Simulation summary

Compound & Symmetry & Theory & Remark & Result \\
\hline
Sm2Te & R-3m & hybrid DFT (HSE06) & - & mass density 7.03 g/cm^3 \\
a-Al₀.₈₅Hf₀.₁₅O₁.₅₇ & - & r²SCAN+rVV10 & a learned potential made the glass & ρ 4.466 g/cm^3; modulus of elasticity 160.633 GPa; mean cation coordination number 4.938; average bond distance 1.873 angstrom; E_form -3.305 eV per atom \\
amorphous As24Ga14Sb14Se48 & - & r²SCAN+rVV10 & a learned potential made the glass & ρ 4.884 g/cm^3; modulus of elasticity 24.198 GPa; mean number of nearest neighbours 2.840; average bond distance 2.510 angstrom; E_form -0.236 eV per atom \\
tetragonal HfInGa₂ & #119 & DFT (r2SCAN) & - & mass density 9.35 g/cm^3; energy above the convex hull of competing phases 34 meV/atom; energy of cohesion 3.95 eV per atom; electronic density of states at the Fermi level N(E_F) 0.29 per eV per atom \\